Calculated properties

crystal & space group & system & theory & remark & result \\
\hline
In₃PtRh₂Y₃ & P6̄2m & - & DFT (r2SCAN) & - & avg. Bader vol. (Y) 15.7 Å^3; avg. Bader vol. (Rh) 27.1 Å^3; avg. Bader vol. (Pt) 25.5 Å^3; avg. Bader vol. (In) 21.9 Å^3 \\
Ba₂Te₃O₁₀ & C2/m & - & DFT (r2SCAN) & - & avg. Bader vol. (Ba) 24.0 Å^3; avg. Bader vol. (Te) 10.5 Å^3; avg. Bader vol. (O) 14.5 Å^3 \\
CoBe12 & I4/mmm & - & DFT (r2SCAN) & metallic, and in good metals electrons carry most of the heat & B/G 1.10; longitudinal speed of sound 10.5 km/s; transverse wave speed c_T 6.71 km/s; average acoustic velocity 7.37 km/s; Debye temperature (Θ_D) 1097 K; minimum lattice thermal conductivity κ_min 3.3 W/(m K) \\
Mg₂Ge₄TeS₂Se₃ & Cm & - & TM & - & CBM effective mass 0.22 m_0 \\
Si5CGe4 & R3m & - & DFT-LDA & - & near-Fermi-level density of states (DOS, window half-width ≈ 0.2 eV) 0.076 states/eV per atom \\
CaB2C4 & Ama2 & - & DFT (r2SCAN) & - & theoretical density 2.30 g/cm^3; cohesive energy 6.74 eV per atom \\
Cu2PbTe3 & Cm & - & hybrid DFT (HSE06) & - & calculated E_g 0.0 eV \\
LuKTe₂ & R3̄m & - & SevenNet-l3i5 (machine-learned potential) & - & softest optical mode frequency at q = 0 (negative if unstable) 73.07 1/cm \\
BiSbSTe₂ & C2/m & - & rVV10 & - & average volume per atom 32 Å³ per atom \\
cubic Ca₃BiN (110)/half-Heusler NbFeSb (110) junction & - & - & r2SCAN+rVV10 & - & separation work 1.40 J/m²; shortest film–substrate distance 1.92 Å; dipole potential step across the interface -2.56 eV \\
(011̄2) PdNiF₆ surface & R3̄ & outermost layer a half-occupied layer of F, subsurface 2 F and NiPd, from the bulk band edges & r2SCAN+U & - & surface ionization energy 9.5 eV \\
NpMg₃Li₂S₆ & C2/m & - & DFT (r2SCAN) & - & average volume per atom 19 Å³ per atom \\
W₄Ta₅ & I4/mmm & - & r2SCAN+rVV10, for the best-conducting or the mean polarisation & above a zero of ε1 at 1.98 eV that is too damped to count & first plasmon energy E_p (best-conducting or mean polarisation) 23.96 eV \\
RbCu3O2 & P-3m1 & - & r2SCAN shifted to the HSE06 gap & - & ordinary index n_o at 589 nm (E ⊥ c) 2.34; index of refraction for c-polarized light (589 nm) 1.83 \\
TcTlNaF₆ & P3̄1c & - & DFT (r2SCAN) & - & spacing between the uppermost valence band and the next one of like spin 0.00 eV \\
YMgPdZn & F-43m & - & DFT (r2SCAN) & - & d_NN(Mg–Pd) 2.93 Å; d_NN(Y–Pd) 2.93 Å; d_NN(Y–Zn) 2.93 Å \\